Calculated properties

PET-OMAD-S+D3(BJ) (machine-learned potential) predicts that CsPbBr₂I (Amm2) has a unit-cell volume of 832.3 Å³, a number of atoms in the cell of 20 and a volume per atom of 41.61 Å³.
PBEsol gives MgHg3Te4 (Cm) a unit-cell volume of 550.9 Å³ and a number of atoms in the cell of 16.
LDA predicts that Pt₃CuAl₄ (R3) has a unit-cell volume (hexagonal axes) of 334.5 Å³, a number of formula units Z of 3 and a volume per atom of 13.94 Å³.
BLYP gives Ir₅Tl (Cmmm) a unit-cell volume (12 atoms) of 199.9 Å³ and a volume per atom of 16.66 Å³.
r²SCAN+D3(BJ) predicts that CsInH₄ (F4̄3m) has a unit-cell volume of 525.0 Å³ and a number of atoms in the cell of 24.
r²SCAN+rVV10 gives C₁₄H₂₄Ag₂F₄O₄S₄ (P1̄) a unit-cell volume of 519.5 Å³, a number of atoms in the cell of 52 and a volume per atom of 9.990 Å³.
r²SCAN gives Cd₄SSe₃ (Cmmm) a unit-cell volume (16 atoms) of 358.7 Å³ and a volume per atom of 22.42 Å³.
PBE predicts that HfSi₃O₈ (P2) has a unit-cell volume (Z = 1) of 107.1 Å³.
PBEsol predicts that NaAgH₂O₂ (Pma2) has a unit-cell volume (12 atoms) of 122.1 Å³ and a volume per atom of 10.17 Å³.
r²SCAN+rVV10 predicts that Hf₃SnO₈ (I4̄2m) has a unit-cell volume of 266.7 Å³ and a number of atoms in the cell of 24.
r²SCAN predicts that Sr2CuAg3Sn4 (P-4m2) has a unit-cell volume of 247.9 Å³ and a number of formula units Z of 1.
r²SCAN predicts that V2ZnN (P63/mmc) has a unit-cell volume (8 atoms) of 92.11 Å³.
r²SCAN predicts that Ba₂MgAu₆Si (R3̄m) has a unit-cell volume (hexagonal axes, 30 atoms) of 733.8 Å³ and a volume per atom of 24.46 Å³.
PBEsol gives CrB-type YGe a unit-cell volume (8 atoms) of 176.2 Å³ and a volume per atom of 22.02 Å³.
PBE predicts that TaN (P63mc) has a unit-cell volume of 52.63 Å³ and a number of atoms in the cell of 4.
PBEsol gives LiMnF4 (P21/c) a unit-cell volume (12 atoms) of 131.9 Å³ and a volume per atom of 10.99 Å³.
r²SCAN gives Ti₂PdCu₂Zn₂ (R3̄m) a unit-cell volume (hexagonal axes, 21 atoms) of 291.5 Å³.
MACE-MPA-0 (machine-learned potential) gives LiY₂Si₂ (P4/mbm) a unit-cell volume of 212.9 Å³, a number of atoms in the cell of 10 and a volume per atom of 21.29 Å³.
r²SCAN gives alpha-KYW₂O₈ a unit-cell volume of 631.7 Å³, a number of atoms in the cell of 48 and a volume per atom of 13.16 Å³.
HSE06 predicts that NaAgTiF₆ (P312) has a unit-cell volume of 137.8 Å³ and a number of formula units Z of 1.
r²SCAN predicts that Sc₂MgPt₄Ga (P4/mmm) has a unit-cell volume of 130.4 Å³ and a number of atoms in the cell of 8.
GFN1-xTB (tight binding) gives Ir a unit-cell volume (4 atoms) of 61.03 Å³.
r²SCAN-L predicts that SnTe (P6₃/mmc) has a unit-cell volume (4 atoms) of 132.6 Å³.
r²SCAN predicts that PtInGa3 (P21/m) has a unit-cell volume (10 atoms) of 183.1 Å³.
Stillinger-Weber (force field) predicts that Zn₂Hg₂SeTe₃ (P3m1) has a unit-cell volume (8 atoms) of 236.6 Å³.
r²SCAN+U predicts that Ti₂VO₆ (P2₁/c) has a unit-cell volume (Z = 4) of 365.4 Å³ and a volume per atom of 10.15 Å³.
PBEsol predicts that FeMnPtPd₂Ni₃ (Pm) has a unit-cell volume (8 atoms) of 101.6 Å³ and a volume per atom of 12.70 Å³.
PBEsol gives NiPd (R-3m) a unit-cell volume (hexagonal axes) of 76.43 Å³, a number of atoms in the cell of 6 and a volume per atom of 12.74 Å³.
B1WC predicts that SrPb₅Te₆ (C2/m) has a unit-cell volume (Z = 2) of 810.8 Å³.
rev-vdW-DF2 gives NbV₂C (Cmcm) a unit-cell volume of 189.7 Å³ and a number of atoms in the cell of 16.
r²SCAN gives Ti₂Ta₃W (P1̄) a unit-cell volume (12 atoms) of 207.4 Å³.
PBEsol+U gives BaNiO₃ (Pm3̄m) (remark: doubtful) a unit-cell volume (Z = 1) of 60.02 Å³.